We ran r2SCAN on SrCa2In4O9 (R32) and found that its formation energy is -2.29 eV per atom.
We ran r2SCAN on Ba3Sb2O7 (I4/mmm) and found that its formation energy is -2.29 eV per atom.
When FePdPtAu5 (Pmm2) is calculated with r2SCAN (remark: not the ground state), the density of states within about 0.2 eV of the Fermi level is 0.486 states/eV per atom, the spin polarisation near the Fermi level is -35.63 % and the largest spin moment on one atom is 3.474 μB.
When RbSi3As3 (Pmn21) is calculated with r2SCAN+rVV10, the net magnetic moment is 0.00 μB per atom.
When BaPd2Sn2 (C2/m) is calculated with r2SCAN, the calculated band gap is 0.00 eV.
When glassy Hf0.83Al0.17OxNy (N/(N+O) = 0.05) is calculated with r2SCAN+rVV10 (remark: a learned potential made the glass; this method failed its lab check; its conductivities tend to be low), the Allen-Feldman thermal conductivity at 300 K is 0.847 W/(m K) and the thermal diffusivity at 300 K is 0.331 mm²/s.
When AlTi2O5 (C2/m) is calculated with r2SCAN, the shear modulus is 85 GPa and the Young's modulus is 224 GPa.
We ran r2SCAN on LaSc5O9 (Cm) (-2.4% [010] uniaxial strain) and found that its volume is 11.9 Å³ per atom.
We ran r2SCAN on U4RhGa12 (Im-3m) and found that its mean Bader basin volume (U) is 21.4 Å³, its mean Bader basin volume (Rh) is 19.8 Å³ and its mean Bader basin volume (Ga) is 17.6 Å³.
We ran r2SCAN+rVV10 on W3NbMo2Ru3Ni3 (P-1) and found that its energy of mixing from WMoRuNi and WNbRuNi in the Pmmm structure is -4.577 meV/atom.
We ran r2SCAN+rVV10 on C4H9NOS2 (P-1) and found that its electrons per atom (filled shells, N 2p) is 3.0, its band centre from the valence band top (filled shells, N 2p) is -4.65 eV, its electrons per atom (filled shells, S 3p) is 4.0 and its band centre from the valence band top (filled shells, S 3p) is -2.15 eV.
When C28H26N2O4Ti (C2) is calculated with r2SCAN+rVV10, the energy above hull is 226 meV/atom, the cohesive energy is 5.14 eV/atom and the density is 1.47 g/cm³.